Simulation summary

At the DFT-r2SCAN level, YAu9 in P4/m, no. 83 shows a unit cell volume of 184.5 Å³, a number of atoms in the cell of 10 and a volume per atom of 18.45 Å³.

At the r2SCAN+rVV10 level, CsNi9In2Sn5 in P-6m2, no. 187 shows a unit cell volume (17 atoms) of 326.9 Å³.

At the r2SCAN+rVV10 level, NbTe5 in Cmcm, no. 63 shows a unit cell volume of 773.8 Å³ and a number of atoms in the cell of 24.

At the DFT-r2SCAN level, Li2InGaSe4 in I-4, no. 82 shows a unit cell volume of 397.1 Å³ and a number of atoms in the cell of 16.